Computed values

r2SCAN+rVV10 run on Fddd TiGe2(010)/P-3m1 CaI2(0001) finished: shortest film–substrate distance = 3.62 Å, dipole-induced potential shift at the interface = 0.393 eV
r2SCAN+rVV10 run on I-43m Pd16S7(110)/R-3m RbTbSe2(10-14) finished: shortest film–substrate distance = 2.46 Å
r2SCAN+rVV10 run on P6_3/mmc Os(0001)/R-3c Al2O3(0001) finished: shortest film–substrate distance = 2.46 Å, dipole-induced potential shift at the interface = 2.49 eV
r2SCAN+rVV10 run on Fm-3m PtIn2(111)/R3m InSe(0001) finished: shortest film–substrate distance = 3.02 Å, dipole-induced potential shift at the interface = -0.15 eV